Calculated properties

The (301) surface of Cu8Ge in I4/mmm was studied in r2SCAN meta-GGA, where its ΔE_ads of undissociated H2O at the r²SCAN level equals -0.34 eV.